Computed values

Crystal; Space group; Theory; Result
B1 InAs; -; r2SCAN meta-GGA; "volume of the unit cell (Z = 4) 183.7 Å³; volume per atom 22.97 Å³"
CaCu₂V₂O₈; P2₁/c; r²SCAN+U; volume of the unit cell (52 atoms) 677.6 Å³